Simulation summary

compound; symmetry; functional; hull distance [meV/atom]; crystal binding energy relative to isolated atoms [eV per atom]; electronic density of states at the Fermi level N(EF) [per eV per atom]; bare Sommerfeld coefficient [mJ/(mol K²)]; density [g/cc]; formation energy E_f calculated with spin–orbit coupling (SOC) [eV per atom]
Hf2CuB2 (hafnium copper boride); Cmmm; DFT (r2SCAN); 40; 6.47; 0.35; 4.15; 11.6; -0.674